PBEsol predicts that ZrGe4SiN8 [I-4] has a unit cell volume of 328.9 Å³, a number of atoms in the cell of 28 and a volume per atom of 11.75 Å³. PBEsol predicts that monoclinic MgCdZn2O4 [Cm] has a unit cell volume (16 atoms) of 206.0 Å³. MACE-MPA-0 (machine-learned potential) gives monoclinic Ca2Hf3O8 [C2/m] a cell volume V (Z = 2) of 373.8 Å³. PBEsol predicts that trigonal Ga3Sc2AlN6 [P31m] has a volume of the unit cell of 145.2 Å³ and a number of atoms in the cell of 12. LDA gives Na3HF2 [P-3m1] a unit cell volume of 71.67 Å³ and a number of formula units Z of 1. r2SCAN+rVV10 gives orthorhombic Mg3Be2Te5 [Cmc21] a unit cell volume of 1144 Å³ and a number of atoms in the cell of 40. r2SCAN gives rhombohedral Ce6VO12 [R-3] a unit cell volume (hexagonal axes, 57 atoms) of 829.4 Å³. r2SCAN predicts that hexagonal TiCr2GaC2 [P63/mmc] has a unit cell volume of 136.1 Å³ and a number of atoms in the cell of 12. r2SCAN predicts that SbNi2GaO6 [R3] has a unit-cell volume (hexagonal axes) of 307.5 Å³ and a number of atoms in the cell of 30. PET-OMat-S (machine-learned potential) predicts that monoclinic InGa3P2As2 [Pm] has a volume of the conventional unit cell of 189.2 Å³ and a number of atoms in the cell of 8. HSE06 gives CoCu11 [C2/m] a cell volume (Z = 2) of 289.3 Å³. optB88-vdW predicts that rock-salt vanadium carbide has a unit cell volume (8 atoms) of 72.42 Å³. PET-OMat-S (machine-learned potential) predicts that TiSiO4 [I-4] has a volume of the unit cell of 251.7 Å³, a number of atoms in the cell of 12 and a volume per atom of 20.97 Å³. LDA+U gives cubic Zn6TiO8 [Fm-3m] a volume of the conventional unit cell of 599.3 Å³ and a number of atoms in the cell of 60. HISS predicts that rhombohedral Ta2W5 [R-3m] has a conventional cell volume (hexagonal axes) of 341.4 Å³, a number of atoms in the cell of 21 and a volume per atom of 16.26 Å³. MACE-MPA-0 (machine-learned potential) gives delafossite CuRhO2 [R-3m] a cell volume V (hexagonal axes) of 147.1 Å³ and a number of atoms in the cell of 12. BLYP gives tetragonal NbSiBi [P4/nmm] a volume of the conventional unit cell of 128.1 Å³ and a number of atoms in the cell of 6. rev-vdW-DF2 gives tetragonal perovskite cesium strontium chloride a unit cell volume (Z = 2) of 348.8 Å³ and a volume per atom of 34.88 Å³. MACE-MPA-0 (machine-learned potential) gives cubic Cs2LaRuO6 [Fm-3m] a volume of the unit cell of 667.3 Å³ and a number of formula units Z of 4. PBEsol, at 300 K with vibrations, on the crystal relaxed again in that predicts that hexagonal tungsten tetraboride [P63/mmc] has a unit cell volume of 82.60 Å³ and a number of atoms in the cell of 10. r2SCAN+D4 predicts that GaSe [P-6m2] has a unit cell volume (Z = 4) of 197.2 Å³ and a volume per atom of 24.65 Å³. r2SCAN predicts that Sr4Ir4AlCdSi2 [I4mm] has a volume of the conventional unit cell (Z = 2) of 579.3 Å³. r2SCAN gives MnPt3Cu [Cmcm] a unit cell volume of 285.8 Å³, a number of atoms in the cell of 20 and a volume per atom of 14.29 Å³. r2SCAN predicts that monoclinic MoWB4 [Cm] has a volume of the unit cell of 109.7 Å³ and a number of atoms in the cell of 12.